Tb₂AgSi₃ in #69 was studied in r2SCAN, where its volume of the unit cell (48 atoms) equals 954.2 Å³.
CdS (cadmium sulphide) in #160 was studied in PET-OMat-S+D3(BJ) (machine-learned potential), where its volume of the unit cell (hexagonal axes) equals 756.5 Å³, its number of atoms in the cell equals 30 and its volume per atom equals 25.22 Å³.
RhCuAl₂ in #225 was studied in PET-OMat-S (machine-learned potential), where its volume of the unit cell equals 215.2 Å³ and its number of atoms in the cell equals 16.
Within MACE-MPA-0 (machine-learned potential), Ag₅SbS₄ in #36 is found to have a volume of the unit cell of 902.4 Å³, a number of atoms in the cell of 40 and a volume per atom of 22.56 Å³.
Within r2SCAN+U, BeCl2 in I-42d is found to have a volume of the unit cell (12 atoms) of 251.0 Å³.
Within r2SCAN, Ni₁₂Al₃As in #123 is found to have a volume of the unit cell of 176.0 Å³, a number of formula units Z of 1 and a volume per atom of 11.00 Å³.
InGa₃Al₄I₁₆ in #3 was studied in HSEsol, where its volume of the unit cell equals 942.2 Å³, its number of atoms in the cell equals 24 and its volume per atom equals 39.26 Å³.
Within PBEsol, YInGaAs₃ in #12 is found to have a volume of the unit cell (Z = 4) of 527.2 Å³.
KZnMoF₆ in #129 was studied in r2SCAN, where its volume of the unit cell (Z = 2) equals 272.9 Å³.
LiAgO in #216 was studied in MACE-MPA-0 (machine-learned potential), where its volume of the unit cell (Z = 4) equals 162.2 Å³.
Within r2SCAN, Ba₂IrH₅ in #129 is found to have a volume of the unit cell of 262.1 Å³ and a number of atoms in the cell of 16.
Tl₃(OH)₂Cl in #8 was studied in vdW-DF-cx, where its volume of the unit cell (16 atoms) equals 300.0 Å³.
Within r2SCAN+D3(BJ), HgGaBr4 in P-1 is found to have a volume of the unit cell of 375.8 Å³ and a number of formula units Z of 2.
Pt2S3Te in P3m1 was studied in rVV10, where its volume of the unit cell equals 124.5 Å³, its number of formula units Z equals 1 and its volume per atom equals 20.75 Å³.
Y₄Au₃Li in #123 was studied in HSE06, where its volume of the unit cell equals 190.4 Å³ and its number of formula units Z equals 1.
Pd₂Ni₄ZnCd₅ in #139 was studied in r2SCAN, where its volume of the unit cell equals 357.9 Å³ and its number of formula units Z equals 2.
Within PET-MAD-S 1.6 (machine-learned potential), Y2Ir2Zn in Immm is found to have a volume of the unit cell of 199.4 Å³ and a number of formula units Z of 2.
Within r2SCAN, Be4Zn3CdS2Te6 in Fmm2 is found to have a volume of the unit cell of 1531 Å³ and a number of formula units Z of 4.
Cs₂NaFe(CN)₆ (cesium sodium hexacyanoferrate(III)) in #14 was studied in r2SCAN, where its volume of the unit cell equals 627.5 Å³ and its number of atoms in the cell equals 32.
Within r2SCAN, Tl2SnCl6 in Fm-3m is found to have a volume of the unit cell of 1006 Å³ and a number of formula units Z of 4.
Within r2SCAN+rVV10, CrSBr (chromium sulfide bromide) in #59 is found to have a volume of the unit cell of 133.2 Å³ and a number of formula units Z of 2.
Within PET-OMat-S (machine-learned potential), Hf₄Ta₄Ga₃Si in #3 is found to have a volume of the unit cell (Z = 1) of 217.1 Å³.
W₅MoN₆ in #156 was studied in r2SCAN, where its volume of the unit cell equals 140.2 Å³ and its number of formula units Z equals 1.
Within r2SCAN, RuTa2N2 in I4/mmm is found to have a volume of the unit cell (10 atoms) of 114.5 Å³ and a volume per atom of 11.45 Å³.